Calculated properties

With r²SCAN, we obtain for popovite (As2Cu5O10) a unit cell volume (Z = 1) of 196.2 Å³ and a volume per atom of 11.54 Å³.

With r²SCAN, we obtain for CSi7 (R3m) a unit cell volume (hexagonal axes) of 424.5 Å³, a number of atoms in the cell of 24 and a volume per atom of 17.69 Å³.